First-principles data

| formula | space group | system | theory | remark | result |
|---|---|---|---|---|---|
| FeAsTe | P21 | - | r2SCAN | - | V/N 18 Å3/atom |
| intermetallic Ni3Ir2 | R-3m | - | r2SCAN | - | imaginary part of the interband dielectric function at 0.5 eV 103; imaginary part of the interband dielectric function at 0.75 eV 72; imaginary part of the interband dielectric function at 1 eV 49; imaginary part of the interband dielectric function at 1.25 eV 45; imaginary part of the interband dielectric function at 1.5 eV 40; imaginary part of the interband dielectric function at 2 eV 28 |
| V5SiB2 | I4/mcm | - | r2SCAN | - | bare conduction-electron plasma energy E_p 3.04 eV; minimum principal-axis bare plasma energy ħω_p,min 2.93 eV; lowest plasmon frequency 22.36 eV; opaque-surface solar absorptance α_sol 44 %; visible light transmission (VLT) through a 10 nm film 22 %; spectral width of the indefinite-permittivity range 0.00 eV |
| lithium actinium indium sulfide (Li2AcInS4) | I-42m | - | r2SCAN | - | V/N 22 Å3/atom |
| titanium aluminum silicide (Ti4AlSi7) | I-4m2 | - | r2SCAN | - | Ti 3d partial density of states at the Fermi level per eV per Ti atom 0.60; Al 3p partial density of states at the Fermi level per eV per Al atom 0.055; Si 3p partial density of states at the Fermi level per eV per Si atom 0.084 |
| Rh(110)/YMg(110) | - | - | r2SCAN+rVV10 | - | work of separation 4.43 J/m2; shortest nearest-neighbour distance across the interface 2.62 Å; Φ(film) − Φ(substrate) 0.776 eV |
| dolomite-type barium titanium borate | - | boron-site silicon | r2SCAN with HSE06 band edges | further charges may be stable; The perfect crystal gains by a distortion that a defect or a carrier set off in another calculation, so it is probably unstable at 0 K, and these numbers are for the undistorted form | trap level E_t − E_v (1+/0) 3.25 eV; trap depth E_c − E_t (1+/0) 0.99 eV |
| ordered ScIn0.2Al0.8 | P4/mmm | - | r2SCAN | - | Sc 3d partial density of states at the Fermi level per eV per Sc atom 0.59; In 5s partial density of states at the Fermi level per eV per In atom 0.038; In 5p partial density of states at the Fermi level per eV per In atom 0.11; Al 3p partial density of states at the Fermi level per eV per Al atom 0.095 |
| LuSCl | Pmmn | - | r2SCAN+rVV10 | - | 5d-projected electron count per Lu site in the occupied bands 1.8; 4f-projected electron count per Lu site in the occupied bands 14; centroid of the occupied Lu 4f PDOS (E_VBM = 0) -3.57 eV; 3p-projected electron count per S site in the occupied bands 4.7; centroid of the occupied S 3p PDOS (E_VBM = 0) -1.68 eV; 3p-projected electron count per Cl site in the occupied bands 5.4 |
| In2Ag2TeSe3 | C2 | - | r2SCAN+rVV10 | - | K/μ 4.02; v_l 3.41 km s⁻¹; transverse elastic wave velocity v_t 1.48 km s⁻¹; Debye sound velocity v_D 1.67 km s⁻¹; Debye characteristic temperature 162 K; κ_min 0.38 W m-1 K-1 |
| nickel selenide (Ni5Se8) | F-43m | - | r2SCAN | - | CIE 1976 lightness 78; CIE a* 1; b* (CIELAB color) 3; CIELAB chroma 3 |
| F-43m InSb(110) on F-43m InP(110) | - | - | r2SCAN+rVV10 with HSE06 band edges | - | valence band offset of the film with respect to the substrate 0.528 eV |
| PrCoCuB2 | F222 | - | PBEsol | - | net magnetic moment μ 0.5 μB/atom |
| Sr2Cu5F14 | C2/c | - | r2SCAN+U | - | EFG V_zz (Sr) -2.75 ×10²¹ V/m²; quadrupole asymmetry parameter for strontium 0.57; magnitude of e²qQ/h at the Sr site 20.3 MHz; highest pure quadrupole resonance frequency of strontium 3.29 MHz |
| BeNa2SiO4 | P21/c | - | r2SCAN | - | net magnetic moment μ 0.0 μB/atom |
| NpO2Cl | P21/m | - | r2SCAN+rVV10 | - | distance to the convex hull 36 meV/atom; cohesive energy E_c 5.85 eV per atom; density ρ 6.75 g/cc; formation energy with SOC -2.906 eV per atom |